Calculated properties

| Compound | Space group | Theory | Remark | Result |
|---|---|---|---|---|
| ThCaSi₃ | No. 65 | r2SCAN+rVV10 | - | volume of the unit cell 462.4 Å³; number of atoms in the cell 20; volume per atom 23.12 Å³ |
| Hf₃Ba₄S₁₀ | No. 139 | r2SCAN | - | unit-cell volume 879.6 Å³; number of atoms in the cell 34 |
| PaCeN₂ | No. 166 | r2SCAN | - | unit cell volume (hexagonal axes, 12 atoms) 189.6 Å³ |
| TiNiCuAl | Imm2 | r2SCAN+rVV10 | - | unit cell volume (Z = 2) 102.3 Å³; volume per atom 12.79 Å³ |
| Cu₂DySi₂ | No. 139 | r2SCAN | - | volume of the unit cell 154.8 Å³; number of atoms in the cell 10; volume per atom 15.48 Å³ |
| Nb₂Ti | No. 63 | r2SCAN | - | unit-cell volume 211.8 Å³; number of formula units Z 4; volume per atom 17.65 Å³ |
| PbAlO(BO3) | Pnma | revPBE+D3 | - | unit cell volume (28 atoms) 324.0 Å³ |
| Li2GeO3 | Cmc21 | r2SCAN+rVV10 | - | unit cell volume (Z = 4) 250.3 Å³; volume per atom 10.43 Å³ |
| magnesium germanium phosphide (MgGeP₂) | No. 160 | PBEsol | - | volume of the unit cell (hexagonal axes, Z = 3) 268.5 Å³ |
| Ba2CaLaSb2 | P-4m2 | r2SCAN | - | conventional cell volume (Z = 1) 231.2 Å³; volume per atom 38.54 Å³ |
| LaPd2As2 | I4/mmm | RPBE | - | unit-cell volume 204.1 Å³; number of formula units Z 2 |
| cadmium oxide (CdO) | No. 225 | PBE+D3(BJ) | - | cell volume 107.1 Å³; number of atoms in the cell 8; volume per atom 13.38 Å³ |
| Ni₂FeMn | No. 119 | PBEsol | not the ground state | conventional cell volume 82.11 Å³; number of formula units Z 2 |
| Ir₂W₅B₁₄ | No. 59 | r2SCAN | - | unit-cell volume (42 atoms) 395.6 Å³ |
| YbVO4 | I41/amd | vdW-DF2 | - | unit cell volume 334.1 Å³; number of formula units Z 4; volume per atom 13.92 Å³ |
| SrRh2Cu3 | P6/mmm | PBEsol | - | volume of the conventional unit cell (18 atoms) 285.8 Å³ |